HSE12 gives gallium tantalate (space group No. 1) (remark: doubtful: it includes the strain energy of another functional's geometry) a total-energy difference E − E(ordered P2/c) of 42.34 meV per atom.